O3-NaTiO$_2$ was studied in r2SCAN+DMFT at 600 K, where its resistivity change with the assumed scattering rate scaled by 0.1 equals 65 %.

the Mn-Fe-Ga compound MnFe$_4$Ga (space group P-1) was studied in r2SCAN+DMFT at 600 K with a fixed double counting, where its resistivity change with the assumed scattering rate scaled by 0.1 equals 2 %, its thermoelectric power factor S²σ of the paramagnetic phase at 600 K from DMFT equals 0.3 μW/(cm K²) and its κ$_{el}$ (DMFT, PM phase, T = 600 K) equals 10.6 W/m-K.